Simulation summary

[MS1] Ca3GeO5 [P-43m]: calculated band gap = 3.02 eV
[HSE06+D3] C4Br4S3 [P-1]: calculated band gap = 2.70 eV